formula & symmetry & method & result \\
\hline
orthorhombic FrK$_{4}$I$_{5}$ & Immm, no. 71 & r2SCAN+rVV10 & nearest neighbours (K–I) 3.47 Å; nearest neighbours (Fr–I) 3.63 Å \\
tetragonal Zr$_{2}$Ga & I4/mcm, no. 140 & r2SCAN meta-GGA & nearest neighbours (Ga–Ga) 2.73 Å; nearest neighbours (Zr–Ga) 2.88 Å \\
orthorhombic Nb$_{5}$As$_{3}$ & Pnma, no. 62 & r2SCAN meta-GGA & nearest neighbours (Nb–As) 2.54 Å \\
tetragonal Mn$_{5}$As$_{4}$ & I4/m, no. 87 & r2SCAN meta-GGA & nearest neighbours (Mn–As) 2.51 Å \\
YbSi2 & P6/mmm & r2SCAN meta-GGA & nearest neighbours (Si–Si) 2.31 Å; nearest neighbours (Yb–Si) 3.04 Å \\
monoclinic SrAl$_{2}$TiO$_{6}$ & C2/c, no. 15 & r2SCAN meta-GGA & nearest neighbours (Al–O) 1.81 Å; nearest neighbours (Ti–O) 1.81 Å; nearest neighbours (Sr–O) 2.50 Å \\
orthorhombic Ba$_{2}$CuF$_{6}$ & Cmce, no. 64 & r2SCAN meta-GGA & nearest neighbours (Cu–F) 1.88 Å; nearest neighbours (Ba–F) 2.60 Å \\
tetragonal Mg$_{6}$AgGa & I4/mmm, no. 139 & r2SCAN meta-GGA & nearest neighbours (Mg–Ag) 2.87 Å; nearest neighbours (Mg–Ga) 2.87 Å; nearest neighbours (Mg–Mg) 3.17 Å \\
orthorhombic Fr$_{2}$Ni$_{3}$S$_{4}$ & Fmmm, no. 69 & r2SCAN+rVV10 & nearest neighbours (Ni–S) 2.20 Å; nearest neighbours (Fr–S) 3.50 Å \\
CaMg3Zn3 & P63/m & r2SCAN meta-GGA & nearest neighbours (Zn–Zn) 2.74 Å; nearest neighbours (Mg–Zn) 2.75 Å; nearest neighbours (Ca–Zn) 3.00 Å \\
orthorhombic K$_{3}$PO$_{4}$ & Pnma, no. 62 & r2SCAN meta-GGA & nearest neighbours (P–O) 1.55 Å; nearest neighbours (K–O) 2.56 Å \\
triclinic C$_{28}$H$_{28}$Br$_{2}$N$_{2}$O$_{12}$ & P-1, no. 2 & r2SCAN+rVV10 & nearest neighbours (H–O) 0.98 Å; nearest neighbours (H–N) 1.04 Å; nearest neighbours (C–H) 1.08 Å; nearest neighbours (C–O) 1.22 Å; nearest neighbours (C–C) 1.35 Å; nearest neighbours (C–Br) 1.90 Å \\
rhombohedral LiCdN & R3m, no. 160 & r2SCAN meta-GGA & nearest neighbours (N–N) 1.18 Å; nearest neighbours (Li–N) 2.09 Å; nearest neighbours (Cd–Cd) 2.98 Å \\
Sr4Ag3Sn & Pmm2 & r2SCAN meta-GGA & nearest neighbours (Ag–Ag) 2.90 Å; nearest neighbours (Ag–Sn) 2.99 Å; nearest neighbours (Sr–Ag) 3.32 Å \\
orthorhombic Sm$_{2}$Pt$_{3}$Ge$_{5}$ & Ibam, no. 72 & r2SCAN meta-GGA & nearest neighbours (Pt–Ge) 2.43 Å; nearest neighbours (Sm–Ge) 3.03 Å \\
tetragonal AgI$_{3}$O$_{8}$ & I-4, no. 82 & r2SCAN meta-GGA & nearest neighbours (I–O) 1.79 Å; nearest neighbours (Ag–O) 2.41 Å \\
orthorhombic C$_{2}$H$_{2}$Cs$_{2}$N$_{10}$ & P2$_{1}$2$_{1}$2$_{1}$, no. 19 & r2SCAN+rVV10 & nearest neighbours (N–H) 1.02 Å; nearest neighbours (N–N) 1.30 Å; nearest neighbours (C–N) 1.33 Å; nearest neighbours (Cs–N) 3.09 Å \\
Pt2ZnIn2 & Immm & r2SCAN meta-GGA & nearest neighbours (Pt–Zn) 2.52 Å; nearest neighbours (Pt–In) 2.82 Å \\
rhombohedral LaY$_{2}$Pd$_{2}$Al$_{7}$ & R-3m, no. 166 & r2SCAN meta-GGA & nearest neighbours (Pd–Al) 2.60 Å; nearest neighbours (Al–Al) 2.72 Å; nearest neighbours (La–Pd) 3.21 Å; nearest neighbours (Y–Al) 3.24 Å \\
tetragonal Au$_{3}$InSb$_{2}$ & I4/mmm, no. 139 & r2SCAN meta-GGA & nearest neighbours (Au–Sb) 2.74 Å; nearest neighbours (Au–In) 2.81 Å \\
monoclinic Ba$_{6}$IrIn & C2/m, no. 12 & r2SCAN+rVV10 & nearest neighbours (Ba–Ir) 3.00 Å; nearest neighbours (Ba–In) 3.48 Å \\
orthorhombic MgTi$_{2}$O$_{2}$(PO$_{4}$)$_{2}$ & Fdd2, no. 43 & r2SCAN meta-GGA & nearest neighbours (P–O) 1.50 Å; nearest neighbours (Ti–O) 1.78 Å; nearest neighbours (Mg–O) 1.97 Å \\
orthorhombic Cs$_{2}$SrMgSb$_{2}$ & Ibam, no. 72 & r2SCAN+rVV10 & nearest neighbours (Mg–Sb) 2.98 Å; nearest neighbours (Sr–Sb) 3.26 Å; nearest neighbours (Cs–Sb) 3.80 Å \\
rhombohedral NaTl$_{2}$InI$_{6}$ & R3, no. 146 & r2SCAN+rVV10 & nearest neighbours (In–I) 2.92 Å; nearest neighbours (Na–I) 3.09 Å; nearest neighbours (Tl–I) 3.48 Å \\